DFT results

Within r²SCAN, Ir2AuSn4 in R-3m is found to have a states at the Fermi level per eV per atom of its element (Ir 5d) of 0.39, a states at the Fermi level per eV per atom of its element (Au 5d) of 0.094, a states at the Fermi level per eV per atom of its element (Sn 5s) of 0.065 and a states at the Fermi level per eV per atom of its element (Sn 5p) of 0.30.

Within r²SCAN, Fe4InSb12 in Im-3, #204 is found to have a states at the Fermi level per eV per atom of its element (Fe 3d) of 0.39, a states at the Fermi level per eV per atom of its element (In 5s) of 0.041, a states at the Fermi level per eV per atom of its element (In 5p) of 0.22, a states at the Fermi level per eV per atom of its element (Sb 5s) of 0.017 and a states at the Fermi level per eV per atom of its element (Sb 5p) of 0.11.

Within r²SCAN, FeCo2Ge2 in Pmma is found to have a states at the Fermi level per eV per atom of its element (Fe 3d) of 0.68, a states at the Fermi level per eV per atom of its element (Co 3d) of 1.07, a states at the Fermi level per eV per atom of its element (Ge 4s) of 0.035 and a states at the Fermi level per eV per atom of its element (Ge 4p) of 0.23.

TaNiSi in P2_1/m, #11 was studied in r²SCAN, where its states at the Fermi level per eV per atom of its element (Ta 5d) equals 0.87, its states at the Fermi level per eV per atom of its element (Ni 3d) equals 0.58 and its states at the Fermi level per eV per atom of its element (Si 3p) equals 0.14.

ThNp2F11 in Ibam, #72 was studied in r2SCAN+U, where its states at the Fermi level per eV per atom of its element (Th 6d) equals 0.005, its states at the Fermi level per eV per atom of its element (Th 5f) equals 0.007, its states at the Fermi level per eV per atom of its element (Np 6d) equals 0.019, its states at the Fermi level per eV per atom of its element (Np 5f) equals 2.39 and its states at the Fermi level per eV per atom of its element (F 2p) equals 0.028.

Within r²SCAN, Ti4Bi3 in I-43d is found to have a states at the Fermi level per eV per atom of its element (Ti 3d) of 0.80, a states at the Fermi level per eV per atom of its element (Bi 6s) of 0.005 and a states at the Fermi level per eV per atom of its element (Bi 6p) of 0.086.

MgCo4Sn6 in I-42m, #121 was studied in r²SCAN, where its states at the Fermi level per eV per atom of its element (Co 3d) equals 0.78, its states at the Fermi level per eV per atom of its element (Sn 5s) equals 0.031 and its states at the Fermi level per eV per atom of its element (Sn 5p) equals 0.18.

Within r²SCAN, Sc3Hf2Co2 in C2/m, #12 is found to have a states at the Fermi level per eV per atom of its element (Sc 3d) of 0.58, a states at the Fermi level per eV per atom of its element (Hf 5d) of 0.99 and a states at the Fermi level per eV per atom of its element (Co 3d) of 0.32.

Within r²SCAN, LaCo3B in Imma is found to have a states at the Fermi level per eV per atom of its element (La 5d) of 0.51, a states at the Fermi level per eV per atom of its element (La 4f) of 0.064, a states at the Fermi level per eV per atom of its element (Co 3d) of 0.62 and a states at the Fermi level per eV per atom of its element (B 2p) of 0.30.

BaZn2In2 in I4/mmm, #139 was studied in r²SCAN, where its states at the Fermi level per eV per atom of its element (Ba 5d) equals 0.66, its states at the Fermi level per eV per atom of its element (Zn 3d) equals 0.010, its states at the Fermi level per eV per atom of its element (In 5s) equals 0.056 and its states at the Fermi level per eV per atom of its element (In 5p) equals 0.47.

Within r²SCAN, Ti4C2P in Cmcm is found to have a states at the Fermi level per eV per atom of its element (Ti 3d) of 0.57, a states at the Fermi level per eV per atom of its element (C 2p) of 0.046 and a states at the Fermi level per eV per atom of its element (P 3p) of 0.027.

YbCoGe2 in Cmcm was studied in r²SCAN, where its states at the Fermi level per eV per atom of its element (Yb 5d) equals 0.43, its states at the Fermi level per eV per atom of its element (Yb 4f) equals 1.25, its states at the Fermi level per eV per atom of its element (Co 3d) equals 1.02, its states at the Fermi level per eV per atom of its element (Ge 4s) equals 0.033 and its states at the Fermi level per eV per atom of its element (Ge 4p) equals 0.29.

CoAlAm3S7 in P63 was studied in r²SCAN, where its states at the Fermi level per eV per atom of its element (Co 3d) equals 0.15, its states at the Fermi level per eV per atom of its element (Al 3p) equals 0.014, its states at the Fermi level per eV per atom of its element (Am 6d) equals 0.065, its states at the Fermi level per eV per atom of its element (Am 5f) equals 1.90 and its states at the Fermi level per eV per atom of its element (S 3p) equals 0.17.

gamma-dysprosium trihydride was studied in r²SCAN, where its states at the Fermi level per eV per atom of its element (Dy 5d) equals 0.011 and its states at the Fermi level per eV per atom of its element (H 1s) equals 0.002.

Within r²SCAN, CaPdPtAl5 in Imm2, #44 is found to have a states at the Fermi level per eV per atom of its element (Ca 3d) of 0.23, a states at the Fermi level per eV per atom of its element (Pd 4d) of 0.13, a states at the Fermi level per eV per atom of its element (Pt 5d) of 0.16 and a states at the Fermi level per eV per atom of its element (Al 3p) of 0.26.

LaFe2Al in Pmma was studied in r²SCAN, where its states at the Fermi level per eV per atom of its element (La 5d) equals 0.63, its states at the Fermi level per eV per atom of its element (La 4f) equals 0.073, its states at the Fermi level per eV per atom of its element (Fe 3d) equals 0.52 and its states at the Fermi level per eV per atom of its element (Al 3p) equals 0.29.